{"compound": "InAgO", "space_group": "C2/m, no. 12", "method": "DFT-PBE", "cell volume (Z = 8) [Å³]": 491.4}
{"compound": "rock salt thorium monocarbide", "space_group": "Fm-3m, no. 225", "method": "r2SCAN+rVV10", "cell volume (Z = 4) [Å³]": 153.0}
{"compound": "Au2Al2C3", "space_group": "R3m, no. 160", "method": "DFT (LDA)", "cell volume (hexagonal axes, 21 atoms) [Å³]": 270.5}
{"compound": "Cd2Zn3S3Se2", "space_group": "R3m, no. 160", "method": "DFT-PBE", "cell volume (hexagonal axes, 30 atoms) [Å³]": 716.4}
{"compound": "LuPdGa", "space_group": "Pnma, no. 62", "method": "DFT (r2SCAN)", "cell volume [Å³]": 223.4, "number of atoms in the cell": 12}
{"compound": "TaNb2CN2", "space_group": "Cm, no. 8", "method": "DFT-PBEsol", "cell volume [Å³]": 130.0, "number of formula units Z": 2}
{"compound": "Pd2CuH2", "space_group": "I4/mmm, no. 139", "method": "DFT-PBEsol", "cell volume [Å³]": 91.30, "number of formula units Z": 2, "volume per atom [Å³]": 9.130}
{"compound": "CaRe2O6", "space_group": "P21/c, no. 14", "method": "DFT (r2SCAN)", "cell volume [Å³]": 212.8, "number of atoms in the cell": 18, "volume per atom [Å³]": 11.82}
{"compound": "ZrTaIr2", "space_group": "P4/mmm", "method": "DFT (r2SCAN)", "cell volume (4 atoms) [Å³]": 67.27}
{"compound": "Pt14Te13", "space_group": "R3, no. 146", "method": "r2SCAN+rVV10", "cell volume (hexagonal axes, 81 atoms) [Å³]": 1902}
{"compound": "famatinite-type In3GaAs4", "method": "DFT (r2SCAN)", "cell volume (16 atoms) [Å³]": 431.0}
{"compound": "Ca3Ga2Ge2", "space_group": "Immm, no. 71", "method": "DFT (r2SCAN)", "cell volume (14 atoms) [Å³]": 335.6, "volume per atom [Å³]": 23.97}
{"compound": "Ta4PTe4", "space_group": "Pmmn, no. 59", "method": "r2SCAN+rVV10", "cell volume [Å³]": 444.2, "number of formula units Z": 2}
{"compound": "VNb", "space_group": "Pm-3m, no. 221", "method": "DFT (r2SCAN)", "cell volume (2 atoms) [Å³]": 31.44}
{"compound": "orthorhombic LuFeO3", "space_group": "Pnma", "method": "r2SCAN+U", "cell volume [Å³]": 219.2, "number of formula units Z": 4, "volume per atom [Å³]": 10.96}
{"compound": "Zr4Ni4GaGe2As", "space_group": "R3m, no. 160", "method": "DFT (r2SCAN)", "cell volume (hexagonal axes, Z = 3) [Å³]": 605.2, "volume per atom [Å³]": 16.81}
{"compound": "BaPbHf2O6", "space_group": "Pmm2", "method": "DFT (r2SCAN)", "cell volume [Å³]": 142.8, "number of formula units Z": 1, "volume per atom [Å³]": 14.28}
{"compound": "Ag4Pt2GaGe", "space_group": "P-6m2, no. 187", "method": "DFT (r2SCAN)", "cell volume [Å³]": 140.7, "number of atoms in the cell": 8}
{"compound": "Co2InAlO6", "space_group": "P21/c, no. 14", "method": "r2SCAN+U", "cell volume (40 atoms) [Å³]": 421.2}
{"compound": "PtCu2Al", "space_group": "P4/mmm, no. 123", "method": "DFT (LDA)", "cell volume (4 atoms) [Å³]": 50.15}
{"compound": "Ba2CaMgGe2", "space_group": "Pmc21, no. 26", "method": "DFT-PBEsol", "cell volume [Å³]": 356.1, "number of atoms in the cell": 12}
{"compound": "Ga8Te5SeS2", "space_group": "Pm, no. 6", "method": "PET-OMAD-S+D3(BJ) (machine-learned potential)", "cell volume [Å³]": 408.5, "number of atoms in the cell": 16, "volume per atom [Å³]": 25.53}
{"compound": "MoHfP2", "space_group": "P-3m1, no. 164", "method": "optB88-vdW", "cell volume [Å³]": 65.37, "number of atoms in the cell": 4}
{"compound": "KPd2As", "space_group": "R-3m", "method": "DFT (r2SCAN)", "cell volume (hexagonal axes, Z = 6) [Å³]": 629.0, "volume per atom [Å³]": 26.21}
{"compound": "CuBiF4", "space_group": "R-3m", "method": "LAK", "cell volume (hexagonal axes, Z = 3) [Å³]": 259.6, "volume per atom [Å³]": 14.42}
{"compound": "MnFeSe2I", "space_group": "C2/m, no. 12", "method": "r2SCAN+rVV10", "cell volume [Å³]": 508.8, "number of formula units Z": 4}
{"compound": "Ca2ScInSe5", "space_group": "P-3m1, no. 164", "method": "DFT (r2SCAN)", "cell volume (18 atoms) [Å³]": 491.4}
{"compound": "cubic rubidium borohydride", "space_group": "F-43m, no. 216", "method": "RPBE", "cell volume [Å³]": 389.5, "number of atoms in the cell": 24}
{"compound": "Cu", "space_group": "Im-3m", "method": "hybrid DFT (HSE06)", "cell volume (2 atoms) [Å³]": 24.08}
{"compound": "MgGeO3", "space_group": "C2/m", "method": "rigid-ion Morse (force field)", "cell volume (20 atoms) [Å³]": 221.6}
{"compound": "Ge2SSe", "space_group": "C2/m, no. 12", "method": "PW91", "cell volume [Å³]": 350.9, "number of atoms in the cell": 16}
{"compound": "hafnium disulfide", "space_group": "P21/m, no. 11", "method": "DFT (r2SCAN)", "cell volume [Å³]": 120.5, "number of formula units Z": 2}